First-principles data

## TaCoNiTi [F$\bar{4}$3m]
r2SCAN meta-GGA results
remark: doubtful: the cells may be in different spin or electronic states, so their differences needn't come from the stated change
conventional cell volume: 224.7 Å³
number of atoms in the cell: 16

## ZrTi3O8 [P2]
GFN1-xTB (tight binding) results
unit-cell volume: 116.8 Å³
number of formula units Z: 1

## Y$_3$CuPd$_2$In$_3$ [P$\bar{6}$]
TM results
cell volume V: 190.0 Å³
number of atoms in the cell: 9

## Li$_3$SbSe$_4$ [P$\bar{4}$3m]
r2SCAN+rVV10 results
unit cell volume (8 atoms): 243.8 Å³
volume per atom: 30.47 Å³

## wurtzite CdS [P63mc]
r2SCAN+D3(BJ) results
unit cell volume: 99.88 Å³
number of formula units Z: 2
volume per atom: 24.97 Å³

## Zr$_6$ON [R32]
r2SCAN meta-GGA results
volume of the conventional unit cell (hexagonal axes): 870.2 Å³
number of formula units Z: 6
volume per atom: 18.13 Å³

## Y8TiV7O32 [I-4]
B3LYP results
unit cell volume: 1166 Å³
number of atoms in the cell: 96
volume per atom: 12.15 Å³

## C$_{11}$H$_{14}$ClN$_3$O$_3$S [P$\bar{1}$]
r2SCAN+rVV10 results
unit cell volume (Z = 2): 631.0 Å³

## β-BiFeO3 [Pnma]
r2SCAN+rVV10 results
remark: not the ground state
unit-cell volume: 239.6 Å³
number of formula units Z: 4
volume per atom: 11.98 Å³

## MnIn$_2$TeO$_8$ [Cmmm]
r2SCAN+U results
cell volume V: 281.8 Å³
number of formula units Z: 2

## cubic perovskite strontium metagermanate
DFT (PBE) results
volume of the conventional unit cell: 57.25 Å³
number of formula units Z: 1

## Sr$_2$Cu$_3$O$_5$ [Cmmm]
HSE06 hybrid DFT results
unit cell volume (Z = 2): 264.3 Å³

## La4Y3AlO12 [P-1]
MACE-MPA-0 (machine-learned potential) results
volume of the unit cell (20 atoms): 290.3 Å³

## Na2MgMnF6 [P21/c]
r2SCAN+U results
unit cell volume (Z = 2): 237.2 Å³
volume per atom: 11.86 Å³

## AgGaTeS [Cc]
HSE06 hybrid DFT results
conventional cell volume (Z = 4): 416.0 Å³

## Ta5CuAl4 [P4/mmm]
BEEF-vdW results
conventional cell volume (10 atoms): 165.1 Å³